{"formula": "V4Ge3Sn", "sg": "R3m", "xc": "HSE", "density of states within about 0.2 eV of the Fermi level [states/eV per atom]": 0.540}
{"formula": "FeMoV6", "sg": "Cmmm, #65", "xc": "SCAN+rVV10", "density of states within about 0.2 eV of the Fermi level [states/eV per atom]": 0.996, "energy relative to the P4/mmm structure [meV/atom]": -4.28}
{"formula": "CrP", "sg": "Cmcm", "xc": "GGA-PBEsol", "density of states within about 0.2 eV of the Fermi level [states/eV per atom]": 0.955, "mean Fermi velocity [10⁵ m/s]": 2.425}
{"formula": "CoIrScGe", "sg": "F-43m, #216", "xc": "v2-sregTM", "density of states within about 0.2 eV of the Fermi level [states/eV per atom]": 0.308, "mean Fermi velocity [10⁵ m/s]": 4.877, "spin polarisation near the Fermi level [%]": 86.22, "largest spin moment on one atom [μB]": 1.152}
{"formula": "La2Cu2GeGa", "sg": "P-6m2, #187", "xc": "vdW-DF", "density of states within about 0.2 eV of the Fermi level [states/eV per atom]": 0.802}
{"formula": "InZnAu4Ba", "sg": "I-4m2, #119", "xc": "GAM", "density of states within about 0.2 eV of the Fermi level [states/eV per atom]": 0.383}
{"formula": "TaTi2C3", "sg": "P-3m1, #164", "xc": "rev-vdW-DF2", "density of states within about 0.2 eV of the Fermi level [states/eV per atom]": 0.257}
{"formula": "NbSiSb", "sg": "P4/nmm, #129", "xc": "GGA-PBEsol", "density of states within about 0.2 eV of the Fermi level [states/eV per atom]": 0.180, "shear modulus (Hill average) [GPa]": 109.1, "Young's modulus (Hill average) [GPa]": 262.5, "elastic constant C11 [GPa]": 266.4, "elastic constant C12 [GPa]": 93.36, "elastic constant C13 [GPa]": 82.18}
{"formula": "Cu2AsCl", "sg": "P3m1, #156", "case": "(11-20) surface plane, 8.3 Å film", "xc": "BLYP", "remark": "doubtful", "density of states within about 0.2 eV of the Fermi level [states/eV per atom]": 0.467}
{"formula": "MoTa5Si2", "sg": "P-4m2, #115", "xc": "r²SCAN", "density of states within about 0.2 eV of the Fermi level [states/eV per atom]": 0.835}
{"formula": "Mn2ZrGe2", "case": "(100) film, about 8 Å thick (on the ordered crystal's own axes), with Ti for the outermost Mn", "xc": "r²SCAN", "remark": "doubtful", "density of states within about 0.2 eV of the Fermi level [states/eV per atom]": 0.783, "spin polarisation near the Fermi level [%]": -10.40, "largest spin moment on one atom [μB]": 3.128}
{"formula": "IrLa", "sg": "R-3m, #166", "case": "on the lattice of LaCo", "xc": "r²SCAN", "density of states within about 0.2 eV of the Fermi level [states/eV per atom]": 0.620, "mean Fermi velocity [10⁵ m/s]": 3.503}
{"formula": "PtTaF6", "sg": "C2/m", "xc": "r2SCAN+rVV10", "density of states within about 0.2 eV of the Fermi level [states/eV per atom]": 0.488}
{"formula": "Ag2IrY3", "sg": "P-3m1, #164", "case": "(10-10) surface plane, 4.3 Å film", "xc": "vdW-DF-C09", "density of states within about 0.2 eV of the Fermi level [states/eV per atom]": 0.795}
{"formula": "CuAuNi2", "sg": "P4/mmm, #123", "xc": "r²SCAN", "density of states within about 0.2 eV of the Fermi level [states/eV per atom]": 0.849, "mean Fermi velocity [10⁵ m/s]": 3.568, "spin polarisation near the Fermi level [%]": -64.33, "largest spin moment on one atom [μB]": 0.598}
{"formula": "HfZrMoAu", "sg": "P4mm", "case": "on the lattice of HfZrMoRh", "xc": "GGA-PBEsol", "density of states within about 0.2 eV of the Fermi level [states/eV per atom]": 0.742, "mean Fermi velocity [10⁵ m/s]": 4.306, "Drude plasma energy (mean over directions) [eV]": 5.054, "Drude plasma energy (in the basal plane) [eV]": 4.959, "Drude plasma energy (along c) [eV]": 5.239, "resistivity times mean free path, ρλ (mean over directions) [10⁻¹⁶ Ω m²]": 9.954}
{"formula": "FeB2", "sg": "Pmmn", "case": "on the lattice of RuB2", "xc": "DFT-LDA", "density of states within about 0.2 eV of the Fermi level [states/eV per atom]": 0.344}
{"formula": "B2 AlRh", "sg": "Pm-3m, #221", "case": "+2% biaxial strain in the (111) plane", "xc": "HSE", "density of states within about 0.2 eV of the Fermi level [states/eV per atom]": 0.181, "mean Fermi velocity [10⁵ m/s]": 7.645, "energy relative to the unstrained cell [meV/atom]": 13.02, "mean in-plane stress, positive in tension [GPa]": 7.837}
{"formula": "BiSc3O", "sg": "Pm-3m, #221", "xc": "MS1", "density of states within about 0.2 eV of the Fermi level [states/eV per atom]": 1.117}
{"formula": "VNbTaN3", "sg": "P3m1, #156", "case": "+1.5% biaxial strain in the (0001) plane, other dimensions held", "xc": "r2SCAN-L", "density of states within about 0.2 eV of the Fermi level [states/eV per atom]": 0.099}
{"formula": "Ni2Ti6N", "sg": "C2/m, #12", "xc": "r²SCAN", "density of states within about 0.2 eV of the Fermi level [states/eV per atom]": 0.792}
{"formula": "CuCo2Hf4", "sg": "R-3m, #166", "case": "+2.4% uniaxial strain along [0001]", "xc": "vdW-DF3-opt2", "density of states within about 0.2 eV of the Fermi level [states/eV per atom]": 0.986}
{"formula": "MoWNbS6", "sg": "P3m1, #156", "case": "+1.5% uniaxial strain along [11-20]", "xc": "rev-vdW-DF2", "density of states within about 0.2 eV of the Fermi level [states/eV per atom]": 0.304}
{"formula": "NiCrBaAs2", "sg": "I-4m2, #119", "xc": "r2SCAN+rVV10", "remark": "doubtful", "density of states within about 0.2 eV of the Fermi level [states/eV per atom]": 0.325, "spin polarisation near the Fermi level [%]": 96.52, "largest spin moment on one atom [μB]": 2.833}
{"formula": "Ir2FeZn", "sg": "Fm-3m, #225", "xc": "SOGGA", "density of states within about 0.2 eV of the Fermi level [states/eV per atom]": 0.522, "mean Fermi velocity [10⁵ m/s]": 4.052, "spin polarisation near the Fermi level [%]": 67.29, "largest spin moment on one atom [μB]": 3.079}
{"formula": "InZn3Eu", "sg": "I4mm, #107", "xc": "HSE", "density of states within about 0.2 eV of the Fermi level [states/eV per atom]": 0.416, "spin polarisation near the Fermi level [%]": -0.88, "largest spin moment on one atom [μB]": 7.015}
{"formula": "Cu4AgIr2", "sg": "R3m, #160", "xc": "GGA-PBEsol", "density of states within about 0.2 eV of the Fermi level [states/eV per atom]": 0.629}
{"formula": "AlW4Ti5", "sg": "P4/mmm, #123", "xc": "v2-sregTM", "density of states within about 0.2 eV of the Fermi level [states/eV per atom]": 1.224}
{"formula": "SnHgCu4", "sg": "C2/m, #12", "xc": "r²SCAN", "density of states within about 0.2 eV of the Fermi level [states/eV per atom]": 0.249}
{"formula": "Ni2ZrP2", "sg": "I4/mmm, #139", "case": "-1% biaxial strain in the (100) plane", "xc": "MS-B86bl", "density of states within about 0.2 eV of the Fermi level [states/eV per atom]": 0.301, "energy relative to the unstrained cell [meV/atom]": 2.933, "mean in-plane stress, positive in tension [GPa]": -3.791}
{"formula": "ReNb8", "sg": "I4/mmm, #139", "case": "at 12 GPa", "xc": "DFT-LDA", "density of states within about 0.2 eV of the Fermi level [states/eV per atom]": 1.038}
{"formula": "NiW3Ta2", "sg": "C2, #5", "case": "at 8 GPa", "xc": "HSE", "density of states within about 0.2 eV of the Fermi level [states/eV per atom]": 0.705}